Compound, Symmetry, Method, Result
Y5BiSe5, C2/m, r²SCAN+rVV10, elastic constant (C11) 119 GPa; elastic constant (C12) 17.9 GPa; elastic constant (C13) 40.2 GPa; elastic constant (C22) 170 GPa; elastic constant (C23) 19.8 GPa; elastic constant (C33) 130 GPa
TiVIr₆, "P4/mmm, No. 123", r²SCAN, elastic constant (C11) 653 GPa; elastic constant (C12) 114 GPa; elastic constant (C13) 236 GPa; elastic constant (C33) 534 GPa; elastic constant (C44) 273 GPa; elastic constant (C66) 150 GPa
Cs₃Bi₂Br₉, "P3̄m1, No. 164", r²SCAN+rVV10, elastic constant (C11) 25.7 GPa; elastic constant (C12) 10.2 GPa; elastic constant (C13) 10.2 GPa; elastic constant (C33) 29.2 GPa; elastic constant (C44) 8.4 GPa; elastic constant (C14) 0.5 GPa
CaPtZnGa2, Imm2, r²SCAN, elastic constant (C44) 29.4 GPa; elastic constant (C55) 30.8 GPa; elastic constant (C66) 23.6 GPa
BaFe₂(PO₄)₂, "P1, No. 1", r²SCAN+U, elastic constant (C24) 5.9 GPa; elastic constant (C25) 2.1 GPa; elastic constant (C26) -2.0 GPa; elastic constant (C34) 0.6 GPa; elastic constant (C35) 2.0 GPa; elastic constant (C36) -0.5 GPa
AsTe₃, "R3̄m, No. 166", r²SCAN+rVV10, elastic constant (C11) 75.8 GPa; elastic constant (C12) 46.6 GPa; elastic constant (C13) 61.3 GPa; elastic constant (C33) 80.5 GPa; elastic constant (C44) 22.3 GPa; elastic constant (C14) 12.7 GPa
BiMoO₄, "Pnc2, No. 30", r²SCAN+U, elastic constant (C44) 30.8 GPa; elastic constant (C55) 24.6 GPa; elastic constant (C66) 79.6 GPa
ScIrF₆, "R3̄, No. 148", r²SCAN, elastic constant (C11) 49.1 GPa; elastic constant (C12) -6.7 GPa; elastic constant (C13) 25.6 GPa; elastic constant (C33) 69.8 GPa; elastic constant (C44) 46.6 GPa; elastic constant (C14) -23.8 GPa
Ni4Zn, I4/m, r²SCAN, elastic constant (C16) -33.5 GPa
Sr6SeS5, C2/m, r²SCAN+rVV10, elastic constant (C46) 12.3 GPa
NbVO₄, "P2₁/c, No. 14", r²SCAN+U, elastic constant (C11) 313 GPa; elastic constant (C12) 180 GPa; elastic constant (C13) 156 GPa; elastic constant (C22) 283 GPa; elastic constant (C23) 170 GPa; elastic constant (C33) 358 GPa
ordered Mg₀.₅Cd₀.₅S, "P4̄m2, No. 115", r²SCAN, elastic constant (C11) 92.4 GPa; elastic constant (C12) 35.7 GPa; elastic constant (C13) 53.0 GPa; elastic constant (C33) 71.8 GPa; elastic constant (C44) 28.3 GPa; elastic constant (C66) 10.8 GPa
Ca2Fe3O8, P-1, r²SCAN+U, elastic constant (C45) -3.6 GPa; elastic constant (C46) 12.5 GPa; elastic constant (C56) -4.9 GPa
Ba2GdNbO6, Fm-3m, r²SCAN, elastic constant (C11) 289 GPa; elastic constant (C12) 72.9 GPa; elastic constant (C44) 62.1 GPa
CoC₄N₆, "Pnnm, No. 58", r²SCAN, elastic constant (C44) 19.5 GPa; elastic constant (C55) 4.0 GPa; elastic constant (C66) 20.0 GPa
Ca₂Ni₂GaC, "Immm, No. 71", r²SCAN, elastic constant (C44) 15.4 GPa; elastic constant (C55) 30.7 GPa; elastic constant (C66) 46.9 GPa
orthorhombic perovskite SrOsO₃, -, r²SCAN, elastic constant (C11) 281 GPa; elastic constant (C12) 114 GPa; elastic constant (C13) 184 GPa; elastic constant (C22) 347 GPa; elastic constant (C23) 146 GPa; elastic constant (C33) 284 GPa
LiErW₂O₈, "P2/c, No. 13", r²SCAN, elastic constant (C11) 207 GPa; elastic constant (C12) 64.1 GPa; elastic constant (C13) 83.0 GPa; elastic constant (C22) 124 GPa; elastic constant (C23) 67.8 GPa; elastic constant (C33) 199 GPa
Ba₆Pt₂As, "C2/m, No. 12", r²SCAN+rVV10, elastic constant (C46) 3.5 GPa
Ba₈AgAs₅, "I4̄, No. 82", r²SCAN+rVV10, elastic constant (C11) 65.5 GPa; elastic constant (C12) 13.5 GPa; elastic constant (C13) 14.4 GPa; elastic constant (C33) 67.4 GPa; elastic constant (C44) 16.2 GPa; elastic constant (C66) 13.7 GPa
Mg3Ag2Ga2, Immm, r²SCAN, elastic constant (C44) 40.3 GPa; elastic constant (C55) 14.5 GPa; elastic constant (C66) 21.4 GPa
Cu2Mn(PO4)2, P1, r²SCAN+U, elastic constant (C45) -7.5 GPa; elastic constant (C46) 3.3 GPa; elastic constant (C56) -10.1 GPa
Mn₅AuS₈, "F4̄3m, No. 216", r²SCAN, elastic constant (C11) 78.5 GPa; elastic constant (C12) 75.6 GPa; elastic constant (C44) 33.8 GPa
Ta₄Co₅, "I4/mmm, No. 139", r²SCAN, elastic constant (C11) 373 GPa; elastic constant (C12) 148 GPa; elastic constant (C13) 178 GPa; elastic constant (C33) 253 GPa; elastic constant (C44) 120 GPa; elastic constant (C66) 60.7 GPa
Ca₂MnN₂, "C2/m, No. 12", r²SCAN, elastic constant (C11) 155 GPa; elastic constant (C12) 43.6 GPa; elastic constant (C13) 53.6 GPa; elastic constant (C22) 185 GPa; elastic constant (C23) 43.1 GPa; elastic constant (C33) 152 GPa
ZnNiP₂O₇, "P1̄, No. 2", r²SCAN+U, elastic constant (C45) -8.3 GPa; elastic constant (C46) 2.3 GPa; elastic constant (C56) -1.9 GPa
PrAl3(BO3)4, C2/c, r²SCAN, elastic constant (C11) 264 GPa; elastic constant (C12) 179 GPa; elastic constant (C13) 142 GPa; elastic constant (C22) 401 GPa; elastic constant (C23) 131 GPa; elastic constant (C33) 289 GPa
K3NdP2S8, P21/c, r²SCAN+rVV10, elastic constant (C11) 34.8 GPa; elastic constant (C12) 15.5 GPa; elastic constant (C13) 15.3 GPa; elastic constant (C22) 36.8 GPa; elastic constant (C23) 14.3 GPa; elastic constant (C33) 32.2 GPa
VFeRhZn, F-43m, r²SCAN, elastic constant (C11) 228 GPa; elastic constant (C12) 151 GPa; elastic constant (C44) 103 GPa
Sc₃Ag, "Immm, No. 71", r²SCAN, elastic constant (C44) 25.2 GPa; elastic constant (C55) 45.7 GPa; elastic constant (C66) 48.8 GPa
La₂ScTaO₇, "Imma, No. 74", r²SCAN, elastic constant (C44) 96.6 GPa; elastic constant (C55) 90.6 GPa; elastic constant (C66) 83.7 GPa
La6AuIn2, P-62m, r²SCAN, elastic constant (C11) 61.6 GPa; elastic constant (C12) 28.4 GPa; elastic constant (C13) 28.0 GPa; elastic constant (C33) 41.4 GPa; elastic constant (C44) 20.1 GPa